Computed values

Within MACE-MPA-0 (machine-learned potential), AlB2-type B2Lu is found to have a cell volume V (Z = 1) of 33.45 Å³.

CdZnP2S6 (space group C2) was studied in PET-OMat-S+D3(BJ) (machine-learned potential), where its unit cell volume equals 412.9 Å³ and its number of formula units Z equals 2.

CK2O7PV (space group P2_1/m) was studied in r2SCAN+U, where its cell volume (24 atoms) equals 360.0 Å³.

Within r²SCAN, C3Si2Zr (space group Imm2) is found to have a volume of the conventional unit cell of 145.6 Å³, a number of atoms in the cell of 12 and a volume per atom of 12.14 Å³.